Cu2Pd3O8 (No. 44) / HSE06 / unit cell volume (26 atoms): 294.9 Å³